Rh7Ti (Fm-3m, cubic), biaxially strained by +3% in the (001) plane by optB88-vdW => DOS near E_F (about ±0.2 eV) 1.007 states/eV per atom, total energy per atom referenced to zero strain 29.57 meV/atom, average in-plane stress (tensile positive) 10.24 GPa
SSb2Te2 (R-3m, rhombohedral) by r2SCAN+rVV10 => ΔH_f -0.2 eV atom⁻¹
Mg2PdAu4 (I4/mmm) by r2SCAN => ratio of absorption cross-section to particle volume for a small sphere suspended in water at wavelengths of 400 to 700 nm 22 μm²/μm³, ratio of absorption cross-section to particle volume for a small sphere suspended in water at wavelengths of 700 to 1350 nm 3.3 μm²/μm³
Cu3Ni3Ti2 (R32, rhombohedral) by r2SCAN => shear modulus 57.0 GPa, E-modulus 155 GPa, Poisson's ratio (μ) 0.36, calculated density 7.88 g/cm³, K 179 GPa, universal anisotropy index (5G_V/G_R + K_V/K_R − 6) 0.90